Task: estimate the DFT (r2SCAN) result for Mg2Ag3Zn2 in C2/m, monoclinic.
Answer: hull distance 25 meV per atom, crystal binding energy relative to isolated atoms 2.27 eV per atom, N(EF) 0.27 per eV per atom, band value of the electronic specific heat coefficient 4.41 mJ/(mol K²) and density 7.14 g/cm³

Q: What does DFT (r2SCAN) give for YNiB4 in Cmmm, orthorhombic?
A: The hull distance is 66 meV per atom, the crystal binding energy relative to isolated atoms is 6.16 eV per atom, the N(EF) is 0.33 per eV per atom, the band value of the electronic specific heat coefficient is 4.68 mJ/(mol K²) and the density is 5.49 g/cm³.